formula & symmetry & method & remark & result & lab value \\
\hline
K₄(O₂)Br₃ & C2/c & r²SCAN+rVV10 & - & E_above_hull 53 meV per atom; crystal binding energy relative to isolated atoms 3.14 eV per atom; crystal density 2.68 g/cm3 & - \\
NaSrTaS₄ & P2₁/m & r²SCAN+rVV10 & - & E_above_hull 24 meV per atom; crystal binding energy relative to isolated atoms 4.97 eV per atom; crystal density 3.94 g/cm3; heat of formation with spin-orbit effects included -1.576 eV per atom & - \\
Ba₆Mn₅OS₁₅ & C222₁ & r²SCAN & - & E_above_hull 50 meV per atom; crystal binding energy relative to isolated atoms 4.39 eV per atom; crystal density 4.36 g/cm3 & - \\
C₅H₉NOS & P2₁/c & r²SCAN+rVV10 & - & E_above_hull 137 meV per atom; crystal binding energy relative to isolated atoms 4.37 eV per atom; crystal density 1.32 g/cm3 & - \\
ZnAl2Te4 & Fd-3m & r²SCAN+rVV10 & - & E_above_hull 72 meV per atom; crystal binding energy relative to isolated atoms 3.22 eV per atom; crystal density 5.50 g/cm3; heat of formation with spin-orbit effects included -0.472 eV per atom & ZnAl2Te4 (phase not stated): density 4.955 g/cm³ (x-ray density) \\
Tl₂SrPbO₆ & R3 & r²SCAN & - & E_above_hull 41 meV per atom; crystal binding energy relative to isolated atoms 3.90 eV per atom; crystal density 8.77 g/cm3; heat of formation with spin-orbit effects included -1.273 eV per atom & - \\
ScPaSe4 & C2/m & r²SCAN+rVV10 & - & E_above_hull 22 meV per atom; crystal binding energy relative to isolated atoms 5.32 eV per atom; crystal density 5.82 g/cm3; heat of formation with spin-orbit effects included -1.688 eV per atom & - \\
(AsCl₄)(AsF₆) & P4/n & r²SCAN+rVV10 & - & E_above_hull 0.0 meV per atom; crystal binding energy relative to isolated atoms 3.08 eV per atom; crystal density 3.02 g/cm3 & - \\
SrAg₂GeSe₂S₂ & C2 & r²SCAN & - & E_above_hull 8 meV per atom; crystal binding energy relative to isolated atoms 3.63 eV per atom; crystal density 5.13 g/cm3 & - \\
Ca₂ZnRhO₆ & C2/m & r²SCAN & - & E_above_hull 70 meV per atom; crystal binding energy relative to isolated atoms 4.70 eV per atom; crystal density 4.98 g/cm3 & - \\
SrFe(PO₄)₂ & P1̄ & r²SCAN+U & - & E_above_hull 136 meV per atom; crystal density 3.54 g/cm3 & - \\
CsMg₃ZnP₃ & Pmm2 & r²SCAN & - & E_above_hull 7 meV per atom; crystal binding energy relative to isolated atoms 2.90 eV per atom; crystal density 3.12 g/cm3 & - \\
C11H12O5N2 & P1 & r²SCAN+rVV10 & - & E_above_hull 306 meV per atom; crystal binding energy relative to isolated atoms 4.84 eV per atom; crystal density 1.53 g/cm3 & - \\
CsCm₂Br₆ & P3̄1m & r²SCAN+rVV10 & - & E_above_hull 94 meV per atom; crystal binding energy relative to isolated atoms 3.92 eV per atom; crystal density 4.96 g/cm3; total moment μ_tot 0.00 μB per formula unit; heat of formation with spin-orbit effects included -1.884 eV per atom & - \\
CaEu(OH)2Cl2 & P3m1 & r²SCAN & - & E_above_hull 9 meV per atom; crystal binding energy relative to isolated atoms 4.46 eV per atom; crystal density 3.65 g/cm3 & - \\
Cs₂CdMnCl₆ & Fm3̄m & r²SCAN+U+rVV10 & - & E_above_hull 2 meV per atom; crystal density 3.92 g/cm3 & - \\
HgGeF₃ & P1̄ & r²SCAN+rVV10 & - & E_above_hull 58 meV per atom; crystal binding energy relative to isolated atoms 3.42 eV per atom; crystal density 5.89 g/cm3; heat of formation with spin-orbit effects included -1.926 eV per atom & - \\
BaNd₂O₄ & Pnma & r²SCAN & 4f levels left out & E_above_hull 0.0 meV per atom; crystal density 6.76 g/cm3 & - \\
Sn2O(CO3) & P212121 & r²SCAN & - & E_above_hull 220 meV per atom; crystal binding energy relative to isolated atoms 5.03 eV per atom; crystal density 4.53 g/cm3; heat of formation with spin-orbit effects included -1.375 eV per atom & - \\
double perovskite La₂ZnMnO₆ & - & r²SCAN+U & - & E_above_hull 0.0 meV per atom; crystal density 6.92 g/cm3 & - \\
Ba₂Nd₂Fe₄O₁₁ & Cmmm & r²SCAN+U & 4f levels left out & E_above_hull 2 meV per atom; crystal density 6.57 g/cm3; total magnetization excluding 4f moments 0.00 μB per formula unit & - \\
Cs₃KNa₂Bi₂ & P3m1 & r²SCAN+rVV10 & - & E_above_hull 16 meV per atom; crystal binding energy relative to isolated atoms 1.85 eV per atom; crystal density 4.18 g/cm3; heat of formation with spin-orbit effects included -0.513 eV per atom & - \\
lead sulfide & P6₃/mmc & r²SCAN+rVV10 & - & E_above_hull 68 meV per atom; crystal binding energy relative to isolated atoms 3.69 eV per atom; crystal density 7.49 g/cm3; heat of formation with spin-orbit effects included -0.486 eV per atom & PbS (Fm-3m): cohesive energy 574.2 kJ/mol (298.15 K, atomisation enthalpy at 298 K), formation enthalpy -100 kJ/mol (298 K); PbS (galena, Fm-3m): density 7.6 g/cm³ \\
LiBe₂AsH₂ & P2₁/m & r²SCAN & - & E_above_hull 2 meV per atom; crystal binding energy relative to isolated atoms 3.12 eV per atom; crystal density 2.25 g/cm3 & - \\